Computed values

Q: What does r²SCAN give for monoclinic Ta₄Mo₂C₅ (No. 5)?
A: The cell volume V is 259.2 Å³ and the number of atoms in the cell is 22.

Q: What does HSE06 give for hexagonal Li₃PdGa₂Al₃ (No. 189)?
A: The cell volume V (Z = 1) is 138.7 Å³ and the volume per atom is 15.41 Å³.

Q: What does LDA give for ScBr2Cl (C2/m)?
A: The cell volume V (16 atoms) is 432.4 Å³.

Task: estimate the MACE-MPA-0 (machine-learned potential) result for rhombohedral Ga₂AlInO₆ (No. 146).
Answer: cell volume V (hexagonal axes, 30 atoms) 310.4 Å³ and volume per atom 10.35 Å³

Task: estimate the MACE-MPA-0 (machine-learned potential) result for trigonal RbCrVCl₆ (No. 149).
Answer: cell volume V (Z = 1) 263.8 Å³

Q: What does PET-OMat-S (machine-learned potential) give for rhombohedral CaCo₃SiGe₃O₁₂ (No. 148)?
A: The cell volume V (hexagonal axes, 60 atoms) is 578.7 Å³.

Q: What does SevenNet-l3i5 (machine-learned potential) give for monoclinic CoCdSb₂S₂ (No. 6)?
A: The cell volume V (Z = 1) is 127.0 Å³.

Q: What does r2SCAN+rVV10 give for orthorhombic Bi(HSeO₃)(SeO₃) (No. 36)?
A: The cell volume V (40 atoms) is 656.8 Å³.

Q: What does r2SCAN+rVV10 give for cubic Y₃InO₆ (No. 206)?
A: The cell volume V is 1151 Å³ and the number of formula units Z is 8.

Q: What does r2SCAN+rVV10 give for TlLuTe2 (R-3m)?
A: The cell volume V (hexagonal axes) is 395.5 Å³, the number of atoms in the cell is 12 and the volume per atom is 32.96 Å³.

Task: estimate the r²SCAN result for rhombohedral Sn₅Ge₂Si₃ (No. 160).
Answer: cell volume V (hexagonal axes) 838.2 Å³, number of formula units Z 3 and volume per atom 27.94 Å³

Task: estimate the HSEsol result for cubic magnesium fluorozirconate.
Answer: cell volume V 499.2 Å³, number of formula units Z 4 and volume per atom 15.60 Å³

Task: estimate the r2SCAN+rVV10 result for orthorhombic AgRu (No. 59).
Answer: cell volume V 60.75 Å³, number of atoms in the cell 4 and volume per atom 15.19 Å³

Task: estimate the EAM (force field) result for tetragonal FePt₂Ni (No. 123).
Answer: cell volume V 50.90 Å³ and number of formula units Z 1

Task: estimate the PBEsol result for cubic HgTiPt₂ (No. 225).
Answer: cell volume V 260.1 Å³ and number of formula units Z 4

Q: What does r2SCAN+rVV10 give for tetragonal BaAl₂AuZn (No. 107)?
A: The cell volume V is 223.1 Å³ and the number of atoms in the cell is 10.

Task: estimate the r²SCAN result for hexagonal BaCu₃Zn₂ (No. 191).
Answer: cell volume V (Z = 1) 107.0 Å³

Q: What does PBE give for CsPt3Ag2 (P6/mmm)?
A: The cell volume V is 126.6 Å³, the number of formula units Z is 1 and the volume per atom is 21.10 Å³.

Q: What does r2SCAN+rVV10 give for TlSbP2Se6 (P-31c)?
A: The cell volume V is 560.6 Å³ and the number of atoms in the cell is 20.

Task: estimate the r²SCAN result for triclinic NiZr₃Te₆ (No. 2).
Answer: cell volume V 564.4 Å³ and number of formula units Z 2

Task: estimate the r²SCAN result for rhombohedral Sc₂N (No. 166).
Answer: cell volume V (hexagonal axes) 143.6 Å³ and number of formula units Z 3

Task: estimate the r²SCAN result for Au6In2Ge (C2/m).
Answer: cell volume V (18 atoms) 347.6 Å³

Task: estimate the r²SCAN result for triclinic LiAs₃Se₅ (No. 2).
Answer: cell volume V (Z = 2) 454.1 Å³

Q: What does r²SCAN give for cubic Cu₂AgAl (No. 225)?
A: The cell volume V (16 atoms) is 218.7 Å³.